Computed values

According to HSE06 hybrid DFT, a H interstitial paired with a Ta-for-W substitution in 2H-WSe₂ has an E_bind for Ta_W⁻¹ + Hᵢ⁺¹ -> (Ta_W-Hᵢ)⁰ (isolated defects minus complex) of 0.68 eV.

According to r2SCAN meta-GGA, Sc5MgSi (space group P21/m) has a mean atomic volume of 22.8 Å^3/atom.

At the HSE06 hybrid DFT level, ZrCoTlS₃ (space group P2₁/m) shows a computed direct gap E_g^dir of 1.18 eV and a computed E_g^SOC of 1.08 eV.

According to r2SCAN meta-GGA, YLaC₄ (space group C2/m) has a mean atomic volume of 15.5 Å^3/atom.

According to PET-OMat-S (machine-learned potential), MgCuAgSiTe₄ (space group I4̄) has a lowest ω_opt(Γ) (< 0 if imaginary) of 40.56 1/cm.

According to r2SCAN meta-GGA, MgZn2O3 (space group P3m1) (at 20 GPa) has a relative change in volume ΔV/V_0 of -10.43 %.

According to PET-OMAD-S (machine-learned potential), IrRbSe₂ (space group R3̄m) (remark: without LO-TO splitting) has a top zone-centre optical mode of 214 1/cm.

At the DFT-LDA level, ZnNi₂CaSr (space group Imm2) (remark: doubtful: it includes the strain energy of another functional's geometry) shows a ΔH_f of -0.17 eV per atom.

According to r2SCAN meta-GGA, Mn₄WTa (space group F4̄3m) has an average Bader volume of Ta of 14.5 Å3, an average Bader volume of W of 17.7 Å3 and an average Bader volume of Mn of 11.8 Å3.

At the HSE06 hybrid DFT level, alpha-SnS (space group Pnma) (-2.25% uniaxial strain along [010]) shows a lowest ω_opt(Γ) (< 0 if imaginary) of 37.82 1/cm.

At the r2SCAN meta-GGA level, ZnAuCa₂ (space group Amm2) shows an electronic density of states N(E_F) with SO coupling of 0.60 per eV per atom.

According to r2SCAN meta-GGA, Co6AlGe (space group P4/mmm) has an aluminum electric field gradient (V_zz) of -0.17 ×10²¹ V/m², an EFG asymmetry (Al) of 0.00, an unsigned quadrupole coupling constant (QCC) of Al of 0.586 MHz, a max. NQR freq. (Al) of 0.176 MHz, a germanium electric field gradient (V_zz) of 0.70 ×10²¹ V/m² and an EFG asymmetry (Ge) of 0.00.

According to DFT-LDA, OF₂ (space group Pnma) (remark: doubtful: it includes the strain energy of another functional's geometry) has a ΔH_f of -0.15 eV per atom.

At the PBEsol+DMFT level, a Pb-for-W substitution in D019 Co₃W (space group P6₃/mmc) (1 in 6) shows a largest screened d-shell local moment in the paramagnetic phase of 0.265 μB and a largest equal-time local magnetic moment of any d shell of 1.472 μB.

At the r2SCAN+D3(BJ)-ATM level, VHf₂Te₆ (space group C2/m) shows a total magnetic moment per atom of 0.19 μB per atom.

Measurements on unstrained ZnS (F-43m) find a thermal conductivity of 27 W/(m K) (m-ZnS grade) and a thermal conductivity of 27.2 W/(m K) (298 K, multispectral-grade CVD). Measurements on unstrained ZnS (sphalerite, F-43m) find a thermal conductivity of 26.6 W/(m K). According to DFT (PBEsol), zinc-blende ZnS (space group F4̄3m) (-1% biaxial strain in the (111) plane) has a lowest ω_opt(Γ) (< 0 if imaginary) of 285.0 1/cm, an average κ_L at 300 K of 44.37 W/m-K, a phonon thermal conductivity perpendicular to the c-axis at 300 K of 43.36 W/m-K, a κ_L,c(300 K) of 46.38 W/m-K and an isotopically pure lattice thermal conductivity κ_pure at 300 K, averaged over x, y and z of 52.00 W/m-K.